We ran r²SCAN on TaSnBaLiO6 (R3) and found that its net magnetic moment is 0.00 μB per formula unit. When Rb3Ba2WReSiO12 (P-1) is calculated with r²SCAN0, the magnetic moment is 0.00 μB per formula unit. We ran r²SCAN+rVV10 on wadeite-type K2Si4O9 and found that its magnetic moment per formula unit is 0.00 μB. When Ga2Al4O8(O2) (Pnnm) is calculated with r²SCAN, the total magnetic moment is 0.00 μB per formula unit.